First-principles data

Within HSE06 hybrid DFT, tetragonal magnesium gold tin sulfide (MgAu2SnS4) (space group P-42m, No. 111) (remark: doubtful: it includes the strain energy of another functional's geometry) is found to have an energy of formation of -0.45 eV per atom.

Within r2SCAN meta-GGA, tetragonal lanthanum niobium iridium germanide (La2NbIr4Ge3) (space group P-4m2, No. 115) is found to have an energy of formation of -0.84 eV per atom.

NaCl-type BaTe was studied in BLYP, where its energy of formation equals -1.94 eV per atom. Measurements on it find a formation enthalpy of -269.6 kJ/mol, or -1.397 eV/atom.

rhombohedral potassium yttrium zirconium selenide (K6YZr4Se10) (space group R3m, No. 160) was studied in r²SCAN+rVV10, where its energy of formation equals -1.57 eV per atom.